RPBE predicts that aluminum at the silicon position (Al_Si) (site 3 of 6) in C4 Si3 W1 (No. 156) (doped with 16.7% aluminum) has a density of states within about 0.4 eV of the Fermi level of 0.281 states/eV per atom.